Computed values

r2SCAN meta-GGA run on orthorhombic Mg2Cd2SSe2Te (Amm2) finished: volume of the unit cell = 451.1 Å³, number of atoms in the cell = 16